NiAl(110)/BeO(101̄0) stack
functional: r²SCAN+rVV10
d_min (film–substrate): 2.16 angstrom
interface dipole Δ: 0.966 eV

P63/mmc ZrNi3(10-11) on P41212 SiO2(100)
functional: r²SCAN+rVV10
d_min (film–substrate): 1.99 angstrom

Cu(111)/PbSe(111) stack
functional: r²SCAN+rVV10
d_min (film–substrate): 2.71 angstrom

Mo₅Si₃(110)/cubic C(110) stack
functional: r²SCAN+rVV10
d_min (film–substrate): 1.84 angstrom

TmIn₃(100)/TaON(111̄) stack
functional: r²SCAN+rVV10
d_min (film–substrate): 2.06 angstrom
interface dipole Δ: -0.91 eV

HfTe₂(0001)/Ba₂SnO₄(001) stack
functional: r²SCAN+rVV10
d_min (film–substrate): 3.30 angstrom
interface dipole Δ: 1.07 eV

ZrW₂(100)/NbP(001) stack
functional: r²SCAN+rVV10
d_min (film–substrate): 2.48 angstrom

Nb(111)/La₂O₂Se(0001) stack
functional: r²SCAN+rVV10
d_min (film–substrate): 2.05 angstrom
interface dipole Δ: 1.51 eV

Fm-3m YB12(100) on P4/nmm SrTiN2(001)
functional: r²SCAN+rVV10
d_min (film–substrate): 1.46 angstrom
interface dipole Δ: 4.13 eV

Mo(110)/InSe(0001) [P6₃/mmc] stack
functional: r²SCAN+rVV10
d_min (film–substrate): 2.50 angstrom
interface dipole Δ: -0.59 eV

P6/mmm AlB2(10-12) on P42/mnm SnO2(110), fit 2
functional: r²SCAN+rVV10
d_min (film–substrate): 1.78 angstrom
interface dipole Δ: -1.86 eV

In₂O₃(100)/Ca₂V₂O₇(101) stack
functional: r²SCAN+rVV10
d_min (film–substrate): 2.04 angstrom